We ran r2SCAN on Y2Cu2Tl (space group Cmmm) and found that its cell volume is 215.8 Å³ and its number of formula units Z is 2.
When PbGe5Br12 (space group C2/m) is calculated with r2SCAN+rVV10, the conventional cell volume is 1082 Å³, the number of atoms in the cell is 36 and the volume per atom is 30.06 Å³.
When CsHgPb (space group I-4) is calculated with r2SCAN, the unit cell volume is 1103 Å³ and the number of formula units Z is 8.
When NbTaC2 (space group R3m) is calculated with PBEsol, the cell volume V (hexagonal axes) is 134.2 Å³ and the number of formula units Z is 3.
When Sb3Se4 (space group R-3m) is calculated with LDA, the volume of the conventional unit cell (hexagonal axes, 21 atoms) is 538.1 Å³.
We ran PBEsol on Zn3BeSeTe3 (space group Pmm2) and found that its unit cell volume is 199.0 Å³, its number of atoms in the cell is 8 and its volume per atom is 24.87 Å³.
We ran r2SCAN on YScO3 (space group R32) and found that its volume of the conventional unit cell (hexagonal axes, Z = 6) is 394.0 Å³.
When LaY2S4 (space group Cmcm) is calculated with r2SCAN, the volume of the unit cell (Z = 4) is 674.0 Å³.
When PtTaZr (space group P4/nmm) is calculated with AM05, the unit cell volume is 111.2 Å³ and the number of formula units Z is 2.
We ran PET-OMat-S (machine-learned potential) on AgAs2 (space group P21/c) and found that its volume of the unit cell is 282.6 Å³ and its number of atoms in the cell is 12.
When Eu3Sb2As2 (space group Fdd2) is calculated with PBE+U, the unit cell volume is 1747 Å³ and the number of formula units Z is 8.
We ran r2SCAN on Al2In2P3As (space group P3m1) and found that its unit cell volume is 189.4 Å³ and its number of atoms in the cell is 8.
When MgTl2O4 (space group Fd-3m) is calculated with r2SCAN, the volume of the unit cell (Z = 8) is 785.1 Å³.
We ran r2SCAN+rVV10 on Zn5Sr4Na2Si5 (space group R3m) and found that its volume of the unit cell (hexagonal axes, Z = 3) is 1095 Å³.
When MoNb5C3B3 (space group P3m1) is calculated with PBE, the cell volume (Z = 1) is 139.1 Å³ and the volume per atom is 11.59 Å³.
When BiAl4AsSb2 (space group R3m) is calculated with SCAN0, the unit cell volume (hexagonal axes) is 665.5 Å³ and the number of atoms in the cell is 24.